Computed values

r2SCAN gives NaSbS2 (R-3m, rhombohedral) a total magnetic moment per formula unit of 0.00 μB.
r2SCAN gives Sr2Zr7O16 (R-3) a total magnetic moment of 0.00 μB per formula unit.
PBE predicts that Rb2GeS3 (C2/m, monoclinic) has a magnetic moment of 0.00 μB per formula unit.
r2SCAN+rVV10 gives tetragonal PbBi2Nb2O9 a magnetic moment per formula unit of 0.00 μB.
r2SCAN+rVV10 predicts that KAsH2 (Cm, monoclinic) has a net magnetisation of 0.00 μB per formula unit.
r2SCAN gives PtRh2Te2 (Cmcm, orthorhombic) a magnetic moment per formula unit of 0.00 μB.
r2SCAN+rVV10 predicts that CoC (R-3m, rhombohedral) (remark: the magnetic order is undecided) has a total magnetic moment of 1.77 μB per formula unit.
r2SCAN+rVV10 predicts that Zn3TeO6 (R-3, rhombohedral) has a magnetic moment per formula unit of 0.00 μB.
r2SCAN+U gives PbV2O7 (P-1, triclinic) a net moment per formula unit of 0.00 μB.
r2SCAN+U gives Li2OsVO6 (Pnn2, orthorhombic) a total magnetic moment per formula unit of 0.00 μB.
r2SCAN predicts that VSnS4 (Cmmm, orthorhombic) (remark: another spin order may be lower) has a total spin moment of 1.07 μB/formula unit.
r2SCAN gives SrNiBO4 (Ccc2, orthorhombic) a magnetic moment per formula unit of 0.00 μB.
r2SCAN gives BaFe2P4 (I4/mmm, tetragonal) (remark: the magnetic order is undecided) a total spin moment per formula unit of 0.00 μB.
r2SCAN+rVV10 predicts that Sr5Si7 (P2_1/m, monoclinic) has a magnetic moment of 0.00 μB per formula unit.
PBE+D3 predicts that La5Ge3 (P63/mcm) has a total magnetic moment of 0.00 μB per formula unit.
r2SCAN gives BaDy2NiO5 (Immm, orthorhombic) (remark: 4f moments left out) a magnetic moment of 0.00 μB per formula unit.
r2SCAN+rVV10 gives BeNH (P4/nmm, tetragonal) a total spin moment of 0.00 μB per formula unit.
rVV10 gives C8H24Cl2CuN4O8 (P-1, triclinic) a magnetic moment of 1.00 μB per formula unit.
r2SCAN predicts that Ca4ScIr2ICl (I4/mcm, tetragonal) has a total magnetic moment of 0.00 μB/formula unit.
r2SCAN gives Ba9Zr8TeO27 (Cm, monoclinic) a net moment of 0.00 μB/formula unit.
r2SCAN gives Ag4TeO4(SO4) (Cc, monoclinic) a net moment of 0.00 μB/formula unit.
r2SCAN gives LuPt2Ge (Cmcm) a net moment m per formula unit of 0.00 μ_B.
r2SCAN gives La2NiPt4Si3 (P-4m2, tetragonal) a total magnetic moment of 0.36 μB/formula unit.
r2SCAN gives BaLaBiSeS3 (Pnma) a magnetic moment per formula unit of 0.00 μB.